DFT results

1. BC8 Si: PET-OMat-S (machine-learned potential) cell volume 294.7 Å³, number of atoms in the cell 16, volume per atom 18.42 Å³
2. ZrTaAu8 in P4/m: DFT (r2SCAN) cell volume (10 atoms) 176.6 Å³
3. K2Hg2NiBr8 in C2/m: r²SCAN+rVV10 cell volume 765.2 Å³, number of formula units Z 2
4. cubic Cs₃SO₄F in No. 215: hybrid DFT (HSE06) cell volume 212.3 Å³, number of atoms in the cell 9